First-principles data

At the r2SCAN+rVV10 level, Fr2GeP2 (Ibam) shows a conduction-band effective mass of 0.71 m₀.

At the r2SCAN+U level, CaMn₈O₁₆ (Pc) shows a conduction-band effective mass of 8.70 m₀.

According to r2SCAN, Hg₂O₆PbU (R-3) has a conduction-band effective mass of 44.00 m₀.

At the r2SCAN+rVV10 level, RbSnS4 (P21/c) shows a conduction-band effective mass of 2.20 m₀.

At the r2SCAN+rVV10 level, TiSnCl6 (C2/m) shows a conduction-band effective mass of 1.30 m₀.

At the r2SCAN+D3(BJ) level, CIN (Pmmn) shows a conduction-band effective mass of 1.12 m₀.

At the r2SCAN+rVV10 level, Br₆HgK₂Tl₂ (C2/m) shows a conduction-band effective mass of 1.40 m₀.

At the LDA level, Se4I4Br3Cl (P1) (remark: doubtful) shows a conduction-band effective mass of 0.81 m₀.

At the r2SCAN+rVV10 level, CdMg₂Se₅Zn₂ (Imm2) shows a conduction-band effective mass of 0.17 m₀.

At the r2SCAN+rVV10 level, AgBCl₄ (P-42c) shows a conduction-band effective mass of 0.47 m₀.

According to r2SCAN, Cl₂INZn₃ (Pm) has a conduction-band effective mass of 0.29 m₀.

At the r2SCAN+rVV10 level, Ca₂NaScTe₄ (P2/m) shows a conduction-band effective mass of 0.53 m₀.